PBEsol+DMFT gives PdPt2Se6 (P-31m) a Sommerfeld constant of 5.076 mJ/(mol K²).
PET-MAD, harmonic, at constant volume, on a structure that the potential relaxed and DFT didn't predicts that Ni3P5W (P2_1/m) has a lattice specific heat Cv at 298 K (harmonic phonons, ML potential) of 195.3 J/(mol K).
r²SCAN gives LaPdYZn (Amm2) an E_hull of 57 meV atom⁻¹, a cohesive energy Ec of 3.97 eV atom⁻¹, an electronic DOS g(EF) of 0.99 per eV per atom, an unenhanced Sommerfeld coefficient γ of 9.36 mJ/(mol K²) and a crystallographic density Dx of 6.69 g/cm³.
r²SCAN predicts that As2Pt5Sr (Immm) has an E_hull of 118 meV atom⁻¹, a cohesive energy Ec of 5.03 eV atom⁻¹, an electronic DOS g(EF) of 0.67 per eV per atom, an unenhanced Sommerfeld coefficient γ of 12.64 mJ/(mol K²), a crystallographic density Dx of 13.9 g/cm³ and a SOC-corrected formation energy of -0.506 eV atom⁻¹.
r²SCAN gives La2Pt5Zn5 (Pmmm) an E_hull of 49 meV atom⁻¹, a cohesive energy Ec of 4.45 eV atom⁻¹, an electronic DOS g(EF) of 0.42 per eV per atom, an unenhanced Sommerfeld coefficient γ of 11.9 mJ/(mol K²), a crystallographic density Dx of 12.04 g/cm³ and a SOC-corrected formation energy of -0.794 eV atom⁻¹.
r²SCAN gives Mg3NiPd2 (P4/mmm) an E_hull of 31 meV atom⁻¹, a cohesive energy Ec of 3.50 eV atom⁻¹, an electronic DOS g(EF) of 0.36 per eV per atom, an unenhanced Sommerfeld coefficient γ of 5.16 mJ/(mol K²) and a crystallographic density Dx of 6.33 g/cm³.
r²SCAN gives Na3CaCe2S6 (C2/m) an E_hull of 0.0 meV atom⁻¹, a cohesive energy Ec of 4.60 eV atom⁻¹, an electronic DOS g(EF) of 0.89 per eV per atom, an unenhanced Sommerfeld coefficient γ of 25.2 mJ/(mol K²) and a crystallographic density Dx of 3.38 g/cm³.
r²SCAN gives Ag7Al3Ca2 (P2/m) an E_hull of 1 meV atom⁻¹, a cohesive energy Ec of 3.17 eV atom⁻¹, an electronic DOS g(EF) of 0.41 per eV per atom, an unenhanced Sommerfeld coefficient γ of 11.5 mJ/(mol K²) and a crystallographic density Dx of 6.40 g/cm³.
r²SCAN gives B3Cr3Ni (Cmcm) an E_hull of 34 meV atom⁻¹, a cohesive energy Ec of 5.15 eV atom⁻¹, an electronic DOS g(EF) of 0.44 per eV per atom, an unenhanced Sommerfeld coefficient γ of 7.21 mJ/(mol K²) and a crystallographic density Dx of 6.69 g/cm³.
r²SCAN predicts that HfZr3 (Pmmn) has an E_hull of 33 meV atom⁻¹, a cohesive energy Ec of 5.85 eV atom⁻¹, an electronic DOS g(EF) of 0.74 per eV per atom, an unenhanced Sommerfeld coefficient γ of 6.92 mJ/(mol K²), a crystallographic density Dx of 8.09 g/cm³ and a SOC-corrected formation energy of 0.009 eV atom⁻¹.
r2SCAN+rVV10 predicts that Ba3Sr2CaTe6 (C2/m) has a heat capacity at constant volume (50 K) of 172 J/(mol K), a heat capacity at constant volume (100 K) of 256 J/(mol K), a heat capacity at constant volume (200 K) of 287 J/(mol K), a heat capacity at constant volume (298 K) of 294 J/(mol K), a heat capacity at constant volume (600 K) of 298 J/(mol K) and a heat capacity at constant volume (1000 K) of 299 J/(mol K).
PBEsol+DMFT gives Sc2CrMnCSi2 (Cm) (Cm order with 33% unlike pairs) a Sommerfeld constant of 17.864 mJ/(mol K²).